Computed values

| compound | space group | system | functional | remark | result |
|---|---|---|---|---|---|
| AlBiCdTe | R3m | at 300 K | r2SCAN+rVV10 | - | lattice thermal conductivity 6.2 W/m·K; κ_L (isotopically pure) 6.2 W/m·K; lattice thermal conductivity at a grain size of 100 nm 3.1 W/m·K; lattice contribution to the thermal diffusivity 5.2 mm²/s; C_V per unit volume 1.19 MJ/(m³ K); specific-heat-weighted anharmonic phonon linewidth in percent of frequency 1.1 |
| CrFe2Ni | I-4m2 | - | r2SCAN | - | interband part of Im ε(ω) at a photon energy of 0.5 eV 41; interband part of Im ε(ω) at a photon energy of 0.75 eV 45; interband part of Im ε(ω) at a photon energy of 1 eV 32; interband part of Im ε(ω) at a photon energy of 1.25 eV 34; interband part of Im ε(ω) at a photon energy of 1.5 eV 32; interband part of Im ε(ω) at a photon energy of 2 eV 33 |
| SrLi2GeS2Se2 | C2 | - | r2SCAN | - | cell volume per atom 23 A^3/atom |
| La4Ir | Cmce | - | r2SCAN | - | E_form -0.4 eV atom⁻¹ |
| InMoO4 | Cmmm | - | r2SCAN+rVV10 | the magnetic order is undecided | largest atomic magnetic moment 0.52 μB; net magnetization 0.16 T; energy change from FM to the most stable non-FM ordering 1 meV per magnetic atom |
| FeMn2O12P3 | C2/c | - | r2SCAN+U shifted to the HSE06 gap | - | refractive index n for 589 nm light polarised normal to (001) 2.07; index of refraction for b-polarized light (589 nm) 2.09; refractive index at 589 nm for light polarized along a 2.24 |
| Fe9Ti3O16 | Pnnm | - | r2SCAN+U | - | net magnetization 0.075 T |
| AsCrO6Zn | P42nm | - | r2SCAN+U | - | shear modulus G 92.6 GPa; Young's modulus of elasticity 242 GPa; Poisson ratio 0.31; crystal density 5.56 g/cm^3; bulk modulus −V(∂P/∂V) 209 GPa; universal anisotropy index A^U 0.87 |
| ordered Ga0.875Al0.125Sb | F-43m | hole carriers | r2SCAN with spin–orbit coupling | The undoped crystal's own electrons and holes change the coefficient by 10 μV/K or more up to 10¹⁸ per cm³ at 600 K and up to 10¹⁹ at 900 K, and the second set's often at heavier doping and lower temperature too. Those values, of which some even have their sign reversed, hang on the gap, and on giving electrons and holes the same relaxation time. r2SCAN usually makes a gap too narrow. HSE06 gives these bands a gap of 0.76 eV | peak thermoelectric power factor per relaxation time at 300 K for a thermopower magnitude of 100 μV/K or more 4.2 ×10¹⁰ W/(m K² s); peak thermoelectric power factor per relaxation time at 600 K for a thermopower magnitude of 100 μV/K or more 14 ×10¹⁰ W/(m K² s); peak thermoelectric power factor per relaxation time at 900 K for a thermopower magnitude of 100 μV/K or more 33 ×10¹⁰ W/(m K² s) |
| C3H5N9 | P-1 | at 4.5 GPa | HSE06+D3(BJ) | - | calculated E_gap 4.3 eV |
| Ca3N8ScTa3 | R-3m | - | r2SCAN with spin–orbit coupling | - | valence-band spin splitting 0.00 meV; valence-band linear Rashba/Dresselhaus spin-splitting coefficient 0.00 eV Å; CB spin splitting 0.00 meV; SOC-induced spin-splitting parameter α (conduction band) 0.00 eV Å |
| CaNi2Ga2B | P4/mmm | - | r2SCAN | - | unscreened plasma energy of the conduction electrons 4.64 eV; smallest eigenvalue of the unscreened plasma frequency tensor 3.27 eV; lowest volume plasmon energy E_p 14.61 eV; solar absorptance at zero transmittance 45 %; daylight transmittance of a 10 nm film 34 %; spectral extent of optical hyperbolicity 0.00 eV |